Computed values

* Ba4Se3Te in I4/mmm: vdW-DF-C09 volume of the unit cell 593.6 Å³, number of formula units Z 2, volume per atom 37.10 Å³